Simulation summary

Crystal, Space group, Case, Theory, Remark, Result
NaCl-type yttrium monotelluride(111), -, half a layer of Y termination above Te, r2SCAN+rVV10, -, vertical relaxation of surface yttrium (negative towards the centre of the slab) -0.47 Å
Cu2HgSnSeS3, Cm, holes, r2SCAN+SOC, "The undoped crystal's own electrons and holes change the coefficient by 10 μV/K or more up to 10¹⁹ per cm³ at 300 K, up to 10²⁰ at 600 K and up to 10²⁰ at 900 K, and the second set's often at heavier doping and lower temperature too. Those values, of which some even have their sign reversed, hang on the gap, and on giving electrons and holes the same relaxation time. r2SCAN usually makes a gap too narrow. HSE06 gives these bands a gap of 0.62 eV", thermopower at 900 K for a doping level of 1e+18 cm⁻³ -46 uV/K; thermopower at 900 K for a doping level of 1e+19 cm⁻³ -23 uV/K; thermopower at 900 K for a doping level of 1e+20 cm⁻³ 174 uV/K; thermopower at 900 K for a doping level of 1e+21 cm⁻³ 163 uV/K
B-Ta2O5, C2/c, Ag on Ta's site, r2SCAN with HSE06 band edges, further charges may be stable, number of unpaired electrons in the +3 charge state 1; number of unpaired electrons in the 0 charge state 0.00; number of unpaired electrons in the -1 charge state 1; number of unpaired electrons in the -3 charge state 1; number of unpaired electrons in the -4 charge state 0.00
Pb2ZrTiO6 (PZT 50/50), P4mm, "V_O, 4d site at (0.26, 0.26, 0.35), at the chemical potential limit giving the lowest defect formation energy", r2SCAN with HSE06 band edges, further charges may be stable, formation energy with the Fermi level at midgap 0.20 eV
GdZnTl, P63/mmc, -, r2SCAN, -, magnetization 1.25 T; spin polarization P at the Fermi energy -7 %
C17H11NO4, P-1, -, r2SCAN+rVV10, -, effective mass of electrons 22.00 m0
Mg2Zn2SSe3, R3m, keeping the Cd2Zn2SSe3 lattice, MACE-MPA-0 (machine-learned potential), -, lowest optical-branch frequency at the BZ center (negative for an imaginary mode) 43.72 cm⁻¹
BaAuGa3, I4mm, -, r2SCAN, -, Ba-site Vzz 6.08 ×10²¹ V/m²; asymmetry parameter η of the Ba EFG tensor 0.00; Ba quadrupolar coupling constant CQ (absolute value) 34.7 MHz; Ba NQR frequency ν_NQR (highest line) 17.3 MHz
RbCe2Br8, P-1, -, r2SCAN+U, -, Rb-site Vzz -2.91 ×10²¹ V/m²; asymmetry parameter η of the Rb EFG tensor 0.80; Rb quadrupolar coupling constant CQ (absolute value) 9.41 MHz; Rb NQR frequency ν_NQR (highest line) 5.18 MHz
Sr3Ga3Al2, Cmcm, -, r2SCAN, -, L* 79; a* value 1; CIELAB b* -3; CIELAB chroma C* 4
Rb2LiLaBr6, P21/c, -, r2SCAN+rVV10, -, average volume per atom 33.5 Å³/atom
Y4CuAu3, Pmm2, -, r2SCAN, -, enthalpy of formation -0.77 eV per atom
LiCuF2(11-20), R-3m, -, r2SCAN, -, surface formation energy 0.44 J/m²
YRhAuCd, Pmmm, -, HSE06, -, lowest optical-branch frequency at the BZ center (negative for an imaginary mode) 53.44 cm⁻¹
Ge2TeS2, Cc, "temperature: 600, bands: hse06, carriers: holes, doping: 19", strained cells' stresses (r2SCAN+rVV10), -, longitudinal modulus used as AMSET input 14 GPa
Ba2Zn7F18, P-1, holes, r2SCAN+SOC, "The holes are so heavy that they may hop rather than move in bands, which the calculation assumes", maximum power factor per unit relaxation time (PF/τ) at 300 K 7.8 ×10¹⁰ W/(m K² s); maximum power factor per unit relaxation time (PF/τ) at 600 K 9.0 ×10¹⁰ W/(m K² s); maximum power factor per unit relaxation time (PF/τ) at 900 K 9.0 ×10¹⁰ W/(m K² s)
NbNi2S3, P21/m, -, r2SCAN+rVV10, "metallic, and in good metals electrons carry most of the heat", K/G 1.85; longitudinal wave speed cL 4.13 km/s; transverse wave speed cT 2.31 km/s; average sound speed v_avg 2.58 km/s; Debye temperature (ΘD) 298 K; minimum lattice contribution to the thermal conductivity 0.74 W m-1 K-1
Be/AlAs(001), -, -, r2SCAN with HSE06 band edges, this method failed a lab check: a barrier's change between two contacts on one III–V crystal; this method failed a lab check: a barrier's change between two nitrides or other such compounds on Si or Ge, φBn 0.70 eV; φBp 1.29 eV
Ca3Pt3Ga8, C2/m, -, r2SCAN, -, hyperbolic bandwidth 0.00 eV; interband ε2 averaged over 800–2500 nm 47
BaCo3(P2O7)2, P21/c, -, r2SCAN+U, -, Ba 5p orbital occupancy per atom 6.0; occupied Ba 5p band center relative to the valence band maximum -10.70 eV; Co 3d orbital occupancy per atom 7.2; occupied Co 3d band center relative to the valence band maximum -2.31 eV; P 3p orbital occupancy per atom 1.1; occupied P 3p band center relative to the valence band maximum -6.00 eV
DyRh2Si2, I4/mmm, -, PBEsol, -, enthalpy of formation -1.16 eV per atom
stannite Cu2ZnSiTe4, I-42m, P on Si's site, r2SCAN+rVV10 with HSE06 band edges, -, number of unpaired electrons in the +1 charge state 0.00; number of unpaired electrons in the 0 charge state 1; number of unpaired electrons in the -1 charge state 0.00
UHfSnS6, P-31c, -, r2SCAN+rVV10, -, enthalpy of formation -1.23 eV per atom
Pd6SnTe, P4/mmm, -, r2SCAN, -, enthalpy of formation -0.32 eV per atom